First-principles data

Boltzmann equation in PBEsol run on Cd3BeS4 in #121, temperature: 300 finished: mean κ_L at room temperature (BTE, PBEsol) = 6.87 W m-1 K-1, lattice thermal conductivity along the least conductive direction at room temperature (BTE, PBEsol) = 6.26 W m-1 K-1, PBEsol-BTE phonon thermal conductivity anisotropy factor (maximum/minimum) at room temperature = 1.15, phonon ⟨Γ/ω⟩ at room temperature (PBEsol, BTE) = 1.37 %, fraction of lattice thermal conductivity due to wave-like tunneling at room temperature from the Boltzmann transport equation with PBEsol = 1.68 %